[PET-OMAD-S (machine-learned potential)] Sr2MgSe3 (P-3m1): C44 = 34.34 GPa, Poisson's ratio (Voigt–Reuss–Hill average) = 0.262, polycrystalline longitudinal elastic wave velocity v_l = 4.335 km s⁻¹, v_t (polycrystal) = 2.461 km s⁻¹, Debye temperature from elastic wave velocities = 273.9 K
[PET-OMat-S (machine-learned potential)] AuCo2NiPt4 (P4mm): C44 = 67.76 GPa, Poisson's ratio (Voigt–Reuss–Hill average) = 0.341, polycrystalline longitudinal elastic wave velocity v_l = 4.054 km s⁻¹, v_t (polycrystal) = 1.993 km s⁻¹, Debye temperature from elastic wave velocities = 274.7 K
[MACE-MPA-0 (machine-learned potential)] AlAsIn4N4 (I-4m2): C44 = 3.65 GPa, Poisson's ratio (Voigt–Reuss–Hill average) = 0.436, estimated Vickers hardness (empirical correlation) = 2.047 GPa
[PET-OMAD-S (machine-learned potential)] AuGaZr (P63/mmc): C44 = 55.43 GPa, Poisson's ratio (Voigt–Reuss–Hill average) = 0.309, polycrystalline longitudinal elastic wave velocity v_l = 4.244 km s⁻¹, v_t (polycrystal) = 2.233 km s⁻¹, Debye temperature from elastic wave velocities = 285.0 K
[DFT (r2SCAN)] BiInNi2 (P4mm): C44 = -38.47 GPa
[PET-OMat-S (machine-learned potential)] Al5NP3Sb (R3m): C44 = 34.03 GPa, Poisson's ratio (Voigt–Reuss–Hill average) = 0.328, estimated Vickers hardness (empirical correlation) = 4.449 GPa, polycrystalline longitudinal elastic wave velocity v_l = 6.203 km s⁻¹, v_t (polycrystal) = 3.136 km s⁻¹, Debye temperature from elastic wave velocities = 384.6 K
[GFN1-xTB (tight binding)] As4Ga5P (I-4m2): C44 = 38.71 GPa, Poisson's ratio (Voigt–Reuss–Hill average) = 0.276, estimated Vickers hardness (empirical correlation) = 4.645 GPa, polycrystalline longitudinal elastic wave velocity v_l = 4.572 km s⁻¹, v_t (polycrystal) = 2.542 km s⁻¹, Debye temperature from elastic wave velocities = 293.4 K
[SevenNet-l3i5 (machine-learned potential)] Mo2NbGe2 (P4/mbm): C44 = 85.30 GPa, Poisson's ratio (Voigt–Reuss–Hill average) = 0.342, polycrystalline longitudinal elastic wave velocity v_l = 5.471 km s⁻¹, v_t (polycrystal) = 2.683 km s⁻¹, Debye temperature from elastic wave velocities = 353.8 K
[Stillinger-Weber (force field)] Hg6S5Te (P3m1): C44 = 19.47 GPa, Poisson's ratio (Voigt–Reuss–Hill average) = 0.352, polycrystalline longitudinal elastic wave velocity v_l = 3.405 km s⁻¹, v_t (polycrystal) = 1.629 km s⁻¹, Debye temperature from elastic wave velocities = 183.4 K
[PET-OMat-S (machine-learned potential)] GaHfZr (P63/mmc): C44 = 61.73 GPa, Poisson's ratio (Voigt–Reuss–Hill average) = 0.274, polycrystalline longitudinal elastic wave velocity v_l = 4.410 km s⁻¹, v_t (polycrystal) = 2.459 km s⁻¹, Debye temperature from elastic wave velocities = 301.1 K
[PET-OMat-S (machine-learned potential)] Cd2PdY3 (P4/mmm): C44 = 30.25 GPa, Poisson's ratio (Voigt–Reuss–Hill average) = 0.329, polycrystalline longitudinal elastic wave velocity v_l = 3.826 km s⁻¹, v_t (polycrystal) = 1.931 km s⁻¹, Debye temperature from elastic wave velocities = 221.3 K
[MACE-MPA-0 (machine-learned potential)] Ag2CaGaS4 (I-42m): C44 = 12.96 GPa, Poisson's ratio (Voigt–Reuss–Hill average) = 0.338, polycrystalline longitudinal elastic wave velocity v_l = 4.212 km s⁻¹, v_t (polycrystal) = 2.082 km s⁻¹, Debye temperature from elastic wave velocities = 251.1 K
[GAM] AsRb2SbZn2 (P-6m2): C44 = 9.76 GPa, Poisson's ratio (Voigt–Reuss–Hill average) = 0.227, polycrystalline longitudinal elastic wave velocity v_l = 3.225 km s⁻¹, v_t (polycrystal) = 1.917 km s⁻¹, Debye temperature from elastic wave velocities = 194.7 K
[PET-MAD-S 1.6 (machine-learned potential)] Be2CuGaS4 (I-42m): C44 = 65.16 GPa, Poisson's ratio (Voigt–Reuss–Hill average) = 0.272, polycrystalline longitudinal elastic wave velocity v_l = 6.575 km s⁻¹, v_t (polycrystal) = 3.682 km s⁻¹, Debye temperature from elastic wave velocities = 479.8 K
[DFT (PBEsol)] BPSi2 (I-42d): C44 = 115.4 GPa, Poisson's ratio (Voigt–Reuss–Hill average) = 0.191, estimated Vickers hardness (empirical correlation) = 14.52 GPa, polycrystalline longitudinal elastic wave velocity v_l = 9.670 km s⁻¹, v_t (polycrystal) = 5.975 km s⁻¹, Debye temperature from elastic wave velocities = 793.9 K
[PET-OMat-S (machine-learned potential)] Fe2PtRh5 (I4/mmm): C44 = 146.7 GPa, Poisson's ratio (Voigt–Reuss–Hill average) = 0.099, polycrystalline longitudinal elastic wave velocity v_l = 4.394 km s⁻¹, v_t (polycrystal) = 2.931 km s⁻¹, Debye temperature from elastic wave velocities = 396.8 K
[SevenNet-0 (machine-learned potential)] CCl6Sr6Te (P4/mmm): C44 = 10.78 GPa, Poisson's ratio (Voigt–Reuss–Hill average) = 0.293, polycrystalline longitudinal elastic wave velocity v_l = 4.315 km s⁻¹, v_t (polycrystal) = 2.334 km s⁻¹, Debye temperature from elastic wave velocities = 245.3 K
[DFT (PBEsol)] CuIO6Sr (P312): C44 = 40.94 GPa, largest local spin magnetic moment μ_spin = 0.916 μB, Poisson's ratio (Voigt–Reuss–Hill average) = 0.297, polycrystalline longitudinal elastic wave velocity v_l = 5.471 km s⁻¹, v_t (polycrystal) = 2.938 km s⁻¹, Debye temperature from elastic wave velocities = 409.4 K
[DFT (PBEsol)] CsBaHgBi (F-43m): C44 = 14.35 GPa, Poisson's ratio (Voigt–Reuss–Hill average) = 0.276, polycrystalline longitudinal elastic wave velocity v_l = 2.255 km s⁻¹, v_t (polycrystal) = 1.255 km s⁻¹, Debye temperature from elastic wave velocities = 122.7 K
[DFT (LDA)] AgCu (I41/amd): C44 = 65.00 GPa
[MACE-MPA-0 (machine-learned potential)] MgCdHg2S4 (P3m1): C44 = 13.40 GPa, Poisson's ratio (Voigt–Reuss–Hill average) = 0.363, polycrystalline longitudinal elastic wave velocity v_l = 3.643 km s⁻¹, v_t (polycrystal) = 1.688 km s⁻¹, Debye temperature from elastic wave velocities = 191.4 K
[SevenNet-l3i5 (machine-learned potential)] O9Sr3Ta2Ti (P-3m1): C44 = 88.22 GPa, Poisson's ratio (Voigt–Reuss–Hill average) = 0.307, polycrystalline longitudinal elastic wave velocity v_l = 6.138 km s⁻¹, v_t (polycrystal) = 3.237 km s⁻¹, Debye temperature from elastic wave velocities = 456.8 K
[DFT (PBEsol)] BaPb2 (P-3m1): C44 = 25.63 GPa, Poisson's ratio (Voigt–Reuss–Hill average) = 0.287, polycrystalline longitudinal elastic wave velocity v_l = 2.575 km s⁻¹, v_t (polycrystal) = 1.408 km s⁻¹, Debye temperature from elastic wave velocities = 141.0 K
[MACE-MPA-0+D3(BJ) (machine-learned potential)] CdCu2I4 (I-42m): C44 = 13.19 GPa, Poisson's ratio (Voigt–Reuss–Hill average) = 0.321, polycrystalline longitudinal elastic wave velocity v_l = 2.487 km s⁻¹, v_t (polycrystal) = 1.278 km s⁻¹, Debye temperature from elastic wave velocities = 134.3 K